Simulation summary

- ordered ScRu₂Ga₀.₅Al₀.₂₅In₀.₂₅ [I4/mmm]: r²SCAN V/N 15.3 Å^3/atom
- NiAsSe [P213], (210) surface, ending in Se (out of AsSe) over half a plane of Ni, As (out of AsSe) and Ni: r²SCAN isotropic part of the surface stress tensor (positive for tension) 1.9 N/m
- LaPtPd2Ga2 [Cmmm], -3.6% biaxial strain in the (010) plane: r²SCAN density of electronic states g(E) within roughly 0.2 eV on either side of the Fermi level 0.514 states/eV per atom, elastic strain energy 41.12 meV per atom, average of the two in-plane principal stresses (tension taken as positive) -10.27 GPa
- dicalcium manganate [Pbam]: r2SCAN+U mean-field estimate of the ordering temperature 76 K, Curie–Weiss temperature 71 K, magnon bandwidth 26 meV, smallest spin wave velocity 0.31 km/s
- Y4NiMn3O12 [P-1]: r2SCAN+U (remark: Some of its fitted couplings may be false, so none of these values can be relied on) magnetic Curie temperature 200 K, mean-field estimate of the ordering temperature 307 K, Curie–Weiss temperature 302 K, magnon bandwidth 88 meV, spin-wave stiffness 99 meV Å², Aex 2.3 pJ/m
- Ca₃Cu₂Sn₂P₄ [P3̄m1]: r2SCAN+rVV10 second-order elastic constant C11 142 GPa, second-order elastic constant C12 39.0 GPa, second-order elastic constant C13 21.5 GPa, second-order elastic constant C33 59.0 GPa, second-order elastic constant C44 26.4 GPa, second-order elastic constant C14 -2.2 GPa
- MnCoRuZn [F4̄3m]: r²SCAN real part of the dielectric constant at a wavelength of 633 nm -0.22, optical dielectric constant (imaginary part, 633 nm) 32
- Ba₆InN [C2/m]: r2SCAN+rVV10 resistivity × MFP, worst axis 98.2 ×10⁻¹⁶ Ω m², current spin polarization 94 %
- C₁₀H₈Br₂N₂Pd [C2/c]: r2SCAN+rVV10 Br NQCC (absolute value) 310 MHz, maximum bromine nuclear quadrupole resonance (NQR) frequency 155 MHz
- AgBi4F13 [I-4]: r²SCAN K0 53 GPa
- Ca₂Pt₂Al [Immm]: BLYP V/N 22.4 Å^3/atom
- Ca2HfMoO6 [P21/c]: r2SCAN+U unsigned on-site spin magnetic moment (Mo, w/ SOC) 1.10 Bohr magnetons